When Zn4Ca5 (space group C2/m, No. 12) is calculated with DFT-r2SCAN, the theoretical Eg is 0.0 eV.
When CsRbTe3 (space group Cmc21) is calculated with DFT-HSE06, the theoretical Eg is 1.0 eV.
When W2MoS4Se2 (space group P-3m1, No. 164) is calculated with DFT (LDA), the theoretical Eg is 0.0 eV.
We ran DFT-HSE06 on CuCaLi3N2 (space group Imma, No. 74) and found that its theoretical Eg is 1.1 eV.